Calculated properties

vdW-DF-C09 predicts that a two-dimensional (2D) nanosheet of HfZr2TiTe8 [P2/m] (1 layer) (remark: doubtful) has a density of electronic states g(E) within roughly 0.2 eV on either side of the Fermi level of 0.253 states/eV per atom.
HSE06 predicts that Ru2Rh3Ag3 [Pmm2] has a density of electronic states g(E) within roughly 0.2 eV on either side of the Fermi level of 0.273 states/eV per atom, a spin polarisation of the electronic states near the Fermi level of -17.29 % and a largest atomic spin magnetic moment of 2.372 Bohr magnetons.
In the lab, unstrained MnTe (NiAs type, P63/mmc) shows an ordered moment of 5 μB (for Mn). LDA gives manganese monotelluride (MnTe) [P63/mmc] (+2% biaxial strain in the (0001) plane) a density of electronic states g(E) within roughly 0.2 eV on either side of the Fermi level of 0.582 states/eV per atom, an average band velocity magnitude at E_F of 2.731 10⁵ m/s, a largest atomic spin magnetic moment of 3.563 Bohr magnetons, an elastic strain energy of 4.709 meV atom⁻¹ and an average in-plane stress (σ_xx + σ_yy)/2 (tensile > 0) of 1.717 GPa.
PBEsol gives Rh7Al [Fm-3m] (-2.25% biaxial strain in the (001) plane, other dimensions held) a density of electronic states g(E) within roughly 0.2 eV on either side of the Fermi level of 0.892 states/eV per atom, an elastic strain energy of 29.05 meV atom⁻¹ and an average in-plane stress (σ_xx + σ_yy)/2 (tensile > 0) of -15.92 GPa.
HISS predicts that Ag2Au6GaSb [C2] has a density of electronic states g(E) within roughly 0.2 eV on either side of the Fermi level of 0.206 states/eV per atom.
r2SCAN gives Sr2AuIn3 [Cm] a density of electronic states g(E) within roughly 0.2 eV on either side of the Fermi level of 0.457 states/eV per atom.
r2SCAN predicts that Ti3MoGe2 [P-3m1] has a density of electronic states g(E) within roughly 0.2 eV on either side of the Fermi level of 0.671 states/eV per atom.
PBEsol predicts that CaCuAs [P63/mmc] has a density of electronic states g(E) within roughly 0.2 eV on either side of the Fermi level of 0.145 states/eV per atom.
PBEsol gives HfTaW2Si2 [Fmm2] a density of electronic states g(E) within roughly 0.2 eV on either side of the Fermi level of 0.721 states/eV per atom, an isotropic shear modulus μ (Hill approximation) of 118.3 GPa, an E_VRH of 303.5 GPa, a direction-averaged Drude plasma frequency of 4.165 eV, a directionally averaged resistivity–mean free path product of 11.56 10⁻¹⁶ Ω m² and a Poisson's ratio (Hill) of 0.282.
r2SCAN gives copper antimony ditelluride (CuSbTe2) [Amm2] a density of electronic states g(E) within roughly 0.2 eV on either side of the Fermi level of 0.414 states/eV per atom and an average band velocity magnitude at E_F of 6.779 10⁵ m/s.
optPBE-vdW gives Mg3Ca [I4/mmm] (on the lattice of Mg3Y) a density of electronic states g(E) within roughly 0.2 eV on either side of the Fermi level of 0.660 states/eV per atom.
r2SCAN predicts that Ru2PtAg [Pmmm] has a density of electronic states g(E) within roughly 0.2 eV on either side of the Fermi level of 1.131 states/eV per atom and an average band velocity magnitude at E_F of 3.412 10⁵ m/s.
HSE06+D3(BJ) gives NbWSSe3 [P3m1] (-1.6% biaxial strain in the (0001) plane) a density of electronic states g(E) within roughly 0.2 eV on either side of the Fermi level of 0.365 states/eV per atom, an elastic strain energy of 7.981 meV atom⁻¹ and an average in-plane stress (σ_xx + σ_yy)/2 (tensile > 0) of -4.311 GPa.
r2SCAN gives Fe4Al3 [I4/mmm] (+1.5% uniaxial strain along [001]) a density of electronic states g(E) within roughly 0.2 eV on either side of the Fermi level of 0.458 states/eV per atom, a spin polarisation of the electronic states near the Fermi level of -21.89 %, a largest atomic spin magnetic moment of 2.652 Bohr magnetons, an elastic strain energy of 1.066 meV atom⁻¹ and a uniaxial stress (tension positive) of 1.817 GPa.
r²SCAN+rVV10 predicts that GaGeSbSe4 [R3m] (on the lattice of ScGeSbSe4) has a density of electronic states g(E) within roughly 0.2 eV on either side of the Fermi level of 0.101 states/eV per atom.
LDA predicts that a (110)-oriented surface of AgCu5 [P4/mmm] (3.7 Å film) has a density of electronic states g(E) within roughly 0.2 eV on either side of the Fermi level of 0.318 states/eV per atom.